Simulation summary

1. N2 Ru1 V1 (space group P-6m2, hexagonal): PBEsol softest optical mode frequency at q = 0 (negative if unstable) -165.7 cm^-1
2. AgAlS2 (space group P3m1), -0.75% uniaxial strain along [0001]: HSE06@PBE computed Eg (direct) 3.094 eV; vs observed: unstrained AgAlS2 (chalcopyrite, I-42d): band gap 3.13 eV
3. LiCaSb (space group P63mc): r²SCAN electronic dielectric constant 9.36, lowest zone-centre optical mode frequency 33 cm^-1, highest Γ-point phonon frequency including LO–TO splitting 409 cm^-1, mean infrared-active phonon frequency 34 cm^-1
4. Co2 Nb1 Sb2 Sc1 (space group P-4m2, tetragonal): PBE ΔHf -0.6 eV per atom
5. K3 O2 P1 S2 (space group Pnma, orthorhombic): HSE06 computed Eg^dir 4.85 eV
6. Al3 Ca1 Zn2 (space group P6/mmm, hexagonal): r²SCAN calculated density 3.73 g cm⁻³, energy relative to competing phases 64 meV per atom, cohesive energy 2.85 eV per atom, N(EF) 0.43 per eV per atom
7. Be1 Cu2 Zn1 (space group Fm-3m, cubic): r²SCAN ΔHf 0.0 eV per atom
8. Al1 Co3 Mn4 (space group Im-3m, cubic): r²SCAN computed electronic band gap 0.0 eV